Simulation summary

Task: estimate the PBE result for B1 lead monoselenide (uniaxial strain ∥ [001]: +1.2%).
Answer: mh* (harmonic average over directions) 0.128 m_0, strain energy per atom 1.356 meV/atom and applied uniaxial stress (σ > 0 for tension) 1.254 GPa
When unstrained PbSe (halite, Fm-3m) is measured, the hole mass is 0.34 m_e.

Q: What does revPBE give for BAlN2 [R-3m]?
A: The mh* (harmonic average over directions) is 0.682 m_0.